crystal, space group, case, theory, remark, result
LiPbYCl₆, P3̄1c, -, r2SCAN+rVV10, -, number of 6s electrons per lead atom in filled states 2.0; centroid of the occupied Pb 6s PDOS (E_VBM = 0) -5.84 eV; number of 6p electrons per lead atom in filled states 1.2; number of 4d electrons per yttrium atom in filled states 1.6; number of 3p electrons per chlorine atom in filled states 5.5; centroid of the occupied Cl 3p PDOS (E_VBM = 0) -1.81 eV
C₄H₆AgN₃, I4̄2d, "N vacancy (V_N), Wyckoff position 8d at (0.02, 0.25, 0.12), chemical potentials set by the host's decomposition phases", r2SCAN+rVV10 with HSE06 band edges, -, defect formation energy with EF halfway between the VBM and CBM 4.17 eV
YPdCd, P6̄2m, -, PET-MAD-S 1.6 (machine-learned potential), -, bulk elastic modulus 78 GPa
La₄CoIn, F4̄3m, -, r2SCAN+rVV10, the magnetic order is undecided, largest atomic magnetic moment 0.26 μ_B; saturation magnetisation μ_0M_s 0.00 T; abs(P(EF)) 8 %; FM stabilisation energy against the most favourable competing order 1 meV per magnetic atom
Ti₃Ni₄Sb₄, I4̄2m, "(101) face, top layer Sb, then Ni, from the bulk band edges", r²SCAN, -, surface electron affinity (EA) 4.16 eV
Ti₂W₂AlC₃, P6₃/mmc, -, r²SCAN, -, D_calc 9.43 g cm⁻³; decomposition energy ΔEd (compound minus competing phases) 8 meV per atom; cohesive energy 7.05 eV per atom; Fermi-level density of states 0.36 per eV per atom
ordered In₀.₅Al₀.₅BP₂, Pm, -, r²SCAN, -, lowest optical-branch frequency at the BZ center (negative for an imaginary mode) 64.12 1/cm
CaMg(AsO4)F, C2/c, -, r²SCAN, -, centroid of the Ca-projected phonon DOS 195 1/cm; centroid of the Mg-projected phonon DOS 344 1/cm; centroid of the As-projected phonon DOS 336 1/cm; centroid of the O-projected phonon DOS 460 1/cm; centroid of the F-projected phonon DOS 331 1/cm
anti-Ruddlesden–Popper Ca₄As₂O, -, "(101) face, top layer CaO, then Ca, from the bulk band edges", r²SCAN, -, surface ionization potential 2.55 eV
ordered AlP₀.₇₅As₀.₂₅, Amm2, -, HSE, -, theoretical lowest direct band-gap energy E_dir 2.160 eV
ordered CeCuAl₀.₅Ga₂.₅, Amm2, -, GGA-PBEsol, -, D_calc 7.253 g cm⁻³; average nearest-neighbor distance 2.518 Å; cell parameter a 5.987 Å; unit-cell parameter b 5.993 Å; lattice parameter c 9.992 Å; average distance from the Ce site to its first coordination shell 3.257 Å
NaAuI₂, R3̄m, -, r2SCAN+rVV10, -, "conduction-band density-of-states effective mass 0.49 m₀; conduction band effective density of states Nc at 300 K 8.6e+18 cm^-3; CB1–CB2 separation 2.67 eV; hole eff. mass 1.5 m₀; m*_DOS,h 3.5 m₀; Nv at 300 K 1.6e+20 cm^-3"